When CH5ClNO3PZn in P2_1/c is calculated with r2SCAN+rVV10, the calculated band gap is 5.37 eV. We ran r2SCAN with spin–orbit coupling on hole transport in pseudocubic Si3P4 in P-43m (remark: The undoped crystal's own electrons and holes change the coefficient by 10 μV/K or more up to 10¹⁸ per cm³ at 600 K and up to 10¹⁹ at 900 K, and the second set's often at heavier doping and lower temperature too. Those values hang on the gap, and on giving electrons and holes the same relaxation time. r2SCAN usually makes a gap too narrow. HSE06 gives these bands a gap of 1.02 eV) and found that its highest power factor over relaxation time (300 K) is 47 ×10¹⁰ W/(m K² s), its highest power factor over relaxation time (600 K) is 120 ×10¹⁰ W/(m K² s) and its highest power factor over relaxation time (900 K) is 190 ×10¹⁰ W/(m K² s). We ran HSE06 on a (10-10)-oriented surface of Ba2Pt3Zn6 in P-62m (13.5 Å slab) and found that its work function is 2.76 eV. We ran HSE06 with spin–orbit coupling on electrons in Ca4Cu3Zn2P5 in P63/mmc and found that its Seebeck coefficient at 900 K (doping 1e+18 per cm³) is 119 μV/K, its Seebeck coefficient at 900 K (doping 1e+19 per cm³) is -295 μV/K, its Seebeck coefficient at 900 K (doping 1e+20 per cm³) is -338 μV/K and its Seebeck coefficient at 900 K (doping 1e+21 per cm³) is -163 μV/K. We ran r2SCAN on Mg5Cu3 in P4/mmm and found that its shear modulus is 39.1 GPa, its Young's modulus is 96.6 GPa, its Poisson ratio is 0.23, its density is 3.83 g/cm³, its hydrostatic bulk modulus is 60.0 GPa and its universal anisotropy index is 2.1. We ran r2SCAN on YNiHf2N4 in Cmcm and found that its nearest neighbours (Ni–N) is 1.95 Å, its nearest neighbours (Hf–N) is 2.15 Å and its nearest neighbours (Y–N) is 2.33 Å. We ran r2SCAN on the (112) surface of NbIr2 in I41/amd and found that its work function is 4.41 eV. When Y2HfO5 in C2/c is calculated with r2SCAN, the gap slope with pressure is 15.0 meV/GPa, the calculated gap slope with log volume is -2.25 eV, the calculated least direct gap slope with log volume is -2.04 eV and the hydrostatic bulk modulus is 151 GPa. When Cd2Sn2Sb3P in C2 is calculated with r2SCAN with spin–orbit coupling (remark: The undoped crystal's own electrons and holes change the coefficient by 10 μV/K or more up to 10¹⁸ per cm³ at 300 K, up to 10¹⁹ at 600 K and up to 10²⁰ at 900 K, and the second set's often at heavier doping and lower temperature too. Those values, of which some even have their sign reversed, hang on the gap, and on giving electrons and holes the same relaxation time. r2SCAN usually makes a gap too narrow. HSE06 gives these bands a gap of 0.26 eV), the undoped Seebeck coefficient (third, 600 K) is -88 μV/K and the undoped Seebeck coefficient (third, 900 K) is -94 μV/K. When SrLaAl2O5F in Cmcm is calculated with r2SCAN, the net moment is 0.00 μB/atom. When Cu2CdSiSeS3 in Cm (300 K) is calculated with r2SCAN, the cubic forces at classical thermal displacements percent of harmonic is 21, the four phonon percent of heat carrying phonons scattering is 16 and the tunnelling percent of conductivity is 3. When UCo3 in R-3m is calculated with r2SCAN, the nearest neighbours (Co–Co) is 2.38 Å and the nearest neighbours (U–Co) is 2.76 Å. We ran r2SCAN on Ag3Ti3S8 in R-3m (remark: elastically unstable) and found that its density is 4.27 g/cm³. We ran r2SCAN on BiNb3(PO4)6 in R3 (remark: signs depend on the cell's orientation) and found that its second-harmonic coefficient (d33) is -2.06 pm/V, its second-harmonic coefficient (d11) is 1.28 pm/V, its second-harmonic coefficient (d22) is 1.22 pm/V and its second-harmonic coefficient (d31) is 0.84 pm/V. We ran r2SCAN+rVV10 on the Bi (0001)–HfO2 (110) (polar orthorhombic hafnia type) interface and found that its spacing is 2.35 Å. When Eu3HgO in Pm-3m is calculated with r2SCAN+rVV10, the states at Fermi level with spin-orbit coupling is 1.26 per eV per atom.